{"formula": "CsBa2Nb3O10", "sg": "P4/mmm", "xc": "r2SCAN meta-GGA", "electron density-of-states effective mass [m_e]": 0.88, "NC (300 K) [cm⁻³]": 2.1e+19, "energy of the next conduction band above the lowest one [eV]": 0.53, "hole mass [m_e]": 2.0, "hole DOS effective mass [m_e]": 3.6, "effective density of states in the valence band at 300 K [cm⁻³]": 1.7e+20}
{"formula": "Na2RaCl4", "sg": "Cmcm", "xc": "r2SCAN+rVV10", "electron density-of-states effective mass [m_e]": 0.85, "NC (300 K) [cm⁻³]": 2e+19, "energy of the next conduction band above the lowest one [eV]": 0.16, "hole mass [m_e]": 4.0, "hole DOS effective mass [m_e]": 5.3, "effective density of states in the valence band at 300 K [cm⁻³]": 3.1e+20}
{"formula": "ZnSbF5", "sg": "Cc", "xc": "r2SCAN meta-GGA", "electron density-of-states effective mass [m_e]": 1.4, "NC (300 K) [cm⁻³]": 4e+19, "energy of the next conduction band above the lowest one [eV]": 0.92, "hole mass [m_e]": 3.0, "hole DOS effective mass [m_e]": 4.1, "effective density of states in the valence band at 300 K [cm⁻³]": 2.1e+20}
{"formula": "K3NaHf2S6", "sg": "C2/m", "xc": "r2SCAN meta-GGA", "electron density-of-states effective mass [m_e]": 1.3, "NC (300 K) [cm⁻³]": 3.9e+19, "energy of the next conduction band above the lowest one [eV]": 0.10, "hole mass [m_e]": 1.1, "hole DOS effective mass [m_e]": 1.8, "effective density of states in the valence band at 300 K [cm⁻³]": 6.2e+19}